a thermal average over PBEsol's bands (fitted to HSE06's) predicts that GaSiO3 in P-31m has a conduction-band conductivity mass m*σ based on HSE06 band energies of 0.395 m0.